According to PBEsol, L12 In3Y (at 6 GPa) (remark: doubtful) has an average electron speed at the Fermi level of 6.778 10⁵ m/s.
According to PBE, hexagonal close-packed Mg (remark: doubtful) has an average electron speed at the Fermi level of 9.203 10⁵ m/s.
At the PBEsol level, epsilon-TiH2 in I4/mmm (remark: doubtful) shows an average electron speed at the Fermi level of 2.334 10⁵ m/s.
According to PBEsol, D022 Al3V has an average electron speed at the Fermi level of 2.160 10⁵ m/s.
According to r2SCAN, Al3Ag in Cmmm (remark: doubtful) has an average electron speed at the Fermi level of 10.92 10⁵ m/s.